Nb2CBi2 (R-3m) was studied in r²SCAN+rVV10, where its g(EF) equals 0.47 per eV per atom.